Simulation summary

compound & space group & method & result \\
\hline
InSnGeTe & P$\bar{3}$m1, #164 & r²SCAN & unit cell volume 265.1 Å³; number of formula units Z 2 \\
Sb$_3$NTe$_3$ & P$\bar{6}$2m, #189 & PET-OMat-S (machine-learned potential) & unit cell volume (7 atoms) 226.7 Å³ \\
TaVO$_5$ & Pmc2$_1$, #26 & GGA-PBEsol & unit cell volume 165.4 Å³; number of atoms in the cell 14 \\
Zr$_2$N$_2$Se & P$\bar{3}$m1, #164 & r2SCAN+rVV10 & unit cell volume (Z = 1) 76.20 Å³ \\
HfZr$_2$TiSi$_4$ & Pm, #6 & r²SCAN & unit cell volume (16 atoms) 268.4 Å³ \\
Tl-2212 (Tl2212) & - & revTPSS & unit cell volume (Z = 2) 441.9 Å³ \\
MgZn$_7$O$_8$ & Pm, #6 & rigid-ion Morse (force field) & unit cell volume 186.9 Å³; number of formula units Z 1 \\
V$_2$Si$_2$O$_7$ & Fd$\bar{3}$m, #227 & rSCAN & unit cell volume 754.5 Å³; number of formula units Z 8 \\